Compound & Symmetry & Case & Theory & Result \\
\hline
γ-Ni31Si12 & - & Ni and Si on each other's sites, charge: 0 & r²SCAN & energy required to interchange two atoms on nearby lattice sites 1.50 eV \\
Ru5WZr2B2 & P4/mbm & - & r²SCAN & imaginary part of the interband dielectric function at 3 eV 28; imaginary part of the interband dielectric function at 5 eV 15 \\
In3Cu3Mg2 & P6_3/mcm & - & r²SCAN & Cu 3d PDOS at EF (states/eV/Cu atom) 0.062; In 5s PDOS at EF (states/eV/In atom) 0.14; In 5p PDOS at EF (states/eV/In atom) 0.33 \\
RbNa5Be8O11 & P-1 & - & HSE & calculated energy band gap 5.5 eV \\
CaZn2MnF8 & I-4 & - & r2SCAN+U & linear pressure coefficient of Eg -2.5 meV/GPa; calculated hydrostatic deformation potential of the gap (dE_g/dlnV) 0.21 eV; calculated aV (lowest direct gap) 0.55 eV; d ln μ/d ln V of the magnetic moment μ 0.00; bulk modulus under hydrostatic loading 84.8 GPa \\
Rh2Ni2Y3Si4 & Immm & - & r²SCAN & C44 64.1 GPa; C55 69.5 GPa; C66 93.1 GPa \\
EuB2F8 & C2/m & - & r²SCAN & F 2p orbital occupancy per atom 5.1; occupied F 2p band center relative to the valence band maximum -8.20 eV \\
Th3ScP2O3N & P3m1 & - & Slack's formula on r2SCAN's elastic constants & lattice thermal conductivity estimated with the Slack equation at 300 K 12.4 W/m-K \\
BaSr3Sn2 & Pmc21 & - & r²SCAN & EFG Vzz (Ba) 5.96 ×10²¹ V/m²; η of the EFG at Ba 0.32; modulus of the barium nuclear quadrupole coupling e²Qq/h 34.0 MHz; highest nuclear quadrupole resonance frequency of barium 17.3 MHz \\
Bi2CaBa2 & Cmc2_1 & at 300 K & r2SCAN+rVV10 & intragranular κ_lat along the a axis (grain size 100 nm) 0.97 W/m-K; intragrain lattice thermal conductivity along b for a grain size of 100 nm 0.59 W/m-K; κL ∥ c (within one 100 nm grain) 0.76 W/m-K \\
SnSrSe3 & Pnma & at 600 K & r2SCAN+rVV10 & median mean free path Λ of thermal energy carriers 5.6 nm; κ-weighted median phonon speed 1.9 km s⁻¹; median τ of heat-carrying phonons 2.8 ps \\
Os2PrSi2 & I4/mmm & - & r²SCAN & unscreened Drude ħω_p 4.72 eV; lowest principal unscreened plasma frequency 3.99 eV; lowest bulk plasmon energy 17.64 eV; αs (opaque sample) 49 %; daylight transmission at 10 nm thickness 40 %; width of the hyperbolic region 0.00 eV \\